r2SCAN+rVV10 gives K3Pb2USe6 in C2/m an abs(m_spin) on U (SOC) of 1.22 μB.
r2SCAN meta-GGA gives Ce2PbNa3S6 in C2/m, monoclinic an abs(m_spin) on Ce (SOC) of 0.54 μB and a total ms (with SOC) of 0.97 μB per formula unit.
r2SCAN meta-GGA predicts that Pu3Tl2LiO12 in R-3m, rhombohedral has an abs(m_spin) on Pu (SOC) of 0.94 μB and a total ms (with SOC) of 0.97 μB per formula unit.